Computed values

Task: estimate the r²SCAN+rVV10 result for HfNiAs₂ (space group P6̄m2).
Answer: net moment per formula unit 0.00 μB

Q: What does r²SCAN give for ScHf₇Os₈ (space group Pm3̄m)?
A: The net magnetic moment is 0.00 μB per formula unit.

Task: estimate the r²SCAN+U result for BaInCr₂O₈ (space group P3̄).
Answer: total spin moment per formula unit 1.00 μB

Q: What does vdW-DF2 give for MgTbNi (space group Cmcm) (remark: other calculations of this phase find no net moment)?
A: The total magnetic moment is 6.01 μB per formula unit.

Q: What does r²SCAN give for Tb₃Au₅Zn₆ (space group Immm) (remark: 4f moments left out)?
A: The total magnetic moment is 0.00 μB/formula unit.

Task: estimate the r²SCAN+rVV10 result for BaAl₂Se₄ (space group Cccm).
Answer: magnetic moment 0.00 μB/formula unit

Task: estimate the r²SCAN result for Bi3CrNbO9 (space group P21) (remark: another spin order may be lower).
Answer: magnetic moment 2.00 μB per formula unit

Q: What does r²SCAN+rVV10 give for Na5Sr5Sm6SbS15 (space group I-4m2) (remark: 4f moments left out)?
A: The magnetic moment is 0.00 μB/formula unit.

Q: What does rVV10 give for Nd3Ni13B2 (space group P6/mmm) (remark: 4f moments left out)?
A: The total spin moment is 1.3 μB per formula unit.

Q: What does r²SCAN give for CaAlGe (space group P6₃/mmc)?
A: The total spin moment per formula unit is 0.00 μB.

Q: What does GGA-PBEsol give for K₃MoI₆ (space group Fm3̄m) (remark: another spin order may be lower)?
A: The total spin moment per formula unit is 3.0 μB.

Q: What does r²SCAN give for Ni3GaAl2 (space group P-3m1)?
A: The magnetic moment is 0.00 μB/formula unit.

Q: What does r²SCAN give for Ca₂MgSi₂O₇ (space group P4̄2₁m)?
A: The magnetic moment is 0.00 μB/formula unit.

Task: estimate the r²SCAN+rVV10 result for In₁₉P₁₅Te₆ (space group P31m).
Answer: total magnetic moment 0.00 μB per formula unit

Q: What does r²SCAN+rVV10 give for Sr2SnC3 (space group P-1)?
A: The total magnetic moment is 0.00 μB per formula unit.

Task: estimate the r²SCAN result for Gd₃Sc₂S₇ (space group C2/m).
Answer: magnetic moment 6.91 μB per formula unit

Q: What does r²SCAN give for La₃FeGe₂ (space group Pnma)?
A: The net moment per formula unit is 1.08 μB.

Q: What does r²SCAN+rVV10 give for LiGe₂As₃ (space group Cmc2₁)?
A: The magnetic moment per formula unit is 0.00 μB.

Q: What does GGA-PBEsol give for Ti₂VIn (space group P4/mmm)?
A: The total spin moment per formula unit is 0.00 μB.

Task: estimate the LDA result for ThCr2Si2-type BaCo₂As₂ (space group I4/mmm) (remark: other calculations of this phase find no net moment).
Answer: net moment 0.91 μB/formula unit

Task: estimate the GGA-PBEsol result for V₂SeS (space group P6̄m2) (remark: not the ground state).
Answer: magnetic moment 3.8 μB/formula unit

Q: What does vdW-DF-cx give for FePd (space group R3̄m)?
A: The net magnetic moment is 3.10 μB/formula unit.

Task: estimate the r²SCAN+rVV10 result for EuBi2O4 (space group C2/m) (remark: the magnetic order is undecided).
Answer: net magnetic moment 6.8 μB per formula unit

Task: estimate the r²SCAN+rVV10 result for AgScTi₂Te₆ (space group P3̄1m).
Answer: magnetic moment 0.00 μB per formula unit

Q: What does r²SCAN give for monazite-type NdVO₄ (remark: 4f moments left out)?
A: The total spin moment is 0.00 μB per formula unit.

Q: What does r²SCAN give for ThNi₂Be₂ (space group I4/mmm)?
A: The magnetic moment is 0.00 μB per formula unit.

Q: What does r²SCAN give for FeCo₂Pd (space group P4/mmm)?
A: The total magnetic moment is 6.99 μB per formula unit.

Task: estimate the GGA-PBEsol result for V₂Ni₁₂Si₇ (space group P3̄) (remark: another spin order may be lower).
Answer: total magnetic moment 4.36 μB per formula unit

Q: What does HSE06+D3 give for GaTeBr (space group Pnma)?
A: The total spin moment per formula unit is 0.00 μB.

Task: estimate the r²SCAN result for Mn₂TiO₆ (space group P3̄1m).
Answer: total magnetization per formula unit 0.00 Bohr magnetons

Task: estimate the r²SCAN+rVV10 result for AgMg2AlSe4 (space group I-42m).
Answer: net moment 0.00 μB/formula unit

Task: estimate the r²SCAN result for LiCu₂AlP₂ (space group P3̄m1).
Answer: total magnetic moment 0.00 μB per formula unit